Task: estimate the Stillinger-Weber (force field) result for Zn2SSe (Pmc21).
Answer: cell volume V 171.8 Å³ and number of atoms in the cell 8

Q: What does r²SCAN give for Zr5CuSb3 (P63/mcm)?
A: The cell volume V (18 atoms) is 373.9 Å³.

Task: estimate the r²SCAN result for Hf2Co3Al (P63/mmc).
Answer: cell volume V (12 atoms) 166.4 Å³

Q: What does r2SCAN+U+rVV10 give for K2VO(SeO4)2 (Cc)?
A: The cell volume V is 766.1 Å³, the number of formula units Z is 4 and the volume per atom is 13.68 Å³.

Q: What does HSE give for Sr6S5Se (C2/m)?
A: The cell volume V is 673.4 Å³ and the number of formula units Z is 2.

Q: What does r²SCAN give for Ni2OsIr2 (C2/m)?
A: The cell volume V is 127.6 Å³ and the number of atoms in the cell is 10.

Q: What does SevenNet-l3i5 (machine-learned potential) give for CdHg4Te5 (I-4m2)?
A: The cell volume V is 737.0 Å³ and the number of formula units Z is 2.

Q: What does r²SCAN give for GdPt6Si3 (P63/m)?
A: The cell volume V (Z = 2) is 328.2 Å³.

Task: estimate the GGA-PBEsol result for BaZnHgAlGe (C2).
Answer: cell volume V 227.3 Å³, number of formula units Z 2 and volume per atom 22.73 Å³

Q: What does r²SCAN give for LiLuTl2 (I4/mmm)?
A: The cell volume V (16 atoms) is 374.9 Å³.

Q: What does GGA-PBE give for Zr2WB3 (Cmcm)?
A: The cell volume V is 295.7 Å³ and the number of atoms in the cell is 24.

Q: What does SG4 give for SnGe4SSe4 (R3m) (remark: doubtful: it relaxed to a cell whose proportions differ from the given one's by over 8%)?
A: The cell volume V (hexagonal axes, 30 atoms) is 652.8 Å³ and the volume per atom is 21.76 Å³.

Task: estimate the optPBE-vdW result for TiNb2AlC2 (P63/mmc).
Answer: cell volume V (Z = 2) 159.1 Å³

Task: estimate the PET-OMat-S (machine-learned potential) result for SnNi4S4 (I-42m).
Answer: cell volume V (Z = 2) 301.8 Å³ and volume per atom 16.77 Å³

Task: estimate the PET-MAD-S 1.6 (machine-learned potential) result for beta-tin.
Answer: cell volume V 110.3 Å³ and number of atoms in the cell 4

Q: What does SevenNet-l3i5 (machine-learned potential) give for BaIn2O4 (I41/amd)?
A: The cell volume V (28 atoms) is 472.0 Å³.

Q: What does HSE give for Ti2MoGe6 (C222)?
A: The cell volume V (Z = 2) is 275.2 Å³.

Q: What does GGA-PBEsol give for ZrAg5O3 (P31m)?
A: The cell volume V is 133.1 Å³ and the number of formula units Z is 1.

Q: What does HSE give for Y3Sb2Te (P-3m1)?
A: The cell volume V (Z = 1) is 176.7 Å³ and the volume per atom is 29.46 Å³.

Q: What does r²SCAN give for Ba3BSbO3 (P63/mmc)?
A: The cell volume V is 397.0 Å³ and the number of formula units Z is 2.

Task: estimate the GGA-PBEsol result for tin arsenide (I4mm).
Answer: cell volume V 96.84 Å³ and number of formula units Z 2

Q: What does r²SCAN give for ZrPt9Zn2 (P4/mmm)?
A: The cell volume V is 183.1 Å³ and the number of formula units Z is 1.

Task: estimate the GGA-PBEsol result for RhPt3Zn4 (P4/mmm).
Answer: cell volume V 109.4 Å³ and number of formula units Z 1

Task: estimate the r²SCAN result for SrCu2Sn2Bi4 (P21/m).
Answer: cell volume V 2058 Å³ and number of formula units Z 8

Task: estimate the r²SCAN result for Nb4Pt3Rh (Pmmm).
Answer: cell volume V (Z = 1) 128.1 Å³ and volume per atom 16.01 Å³

Task: estimate the r2SCAN+SOC result for YTaC2 (R-3m).
Answer: cell volume V (hexagonal axes) 157.7 Å³ and number of atoms in the cell 12

Q: What does r2SCAN+rVV10 give for Cs2Sr3I8 (C2/m)?
A: The cell volume V (Z = 2) is 1399 Å³.

Q: What does PBE+D3(BJ) give for cubic strontium fluoride?
A: The cell volume V (12 atoms) is 200.5 Å³ and the volume per atom is 16.71 Å³.

Q: What does AM05 give for KCaSb (P4/nmm)?
A: The cell volume V (Z = 2) is 230.5 Å³ and the volume per atom is 38.41 Å³.

Task: estimate the GGA-PBEsol result for ordered CoGe0.5Si0.5 (P21).
Answer: cell volume V (16 atoms) 179.6 Å³

Task: estimate the r2SCANh result for Cs2Hf4O9 (P21/m).
Answer: cell volume V 535.5 Å³ and number of formula units Z 2

Q: What does r2SCAN+rVV10 give for ReAlSi (Imm2)?
A: The cell volume V (18 atoms) is 241.0 Å³ and the volume per atom is 13.39 Å³.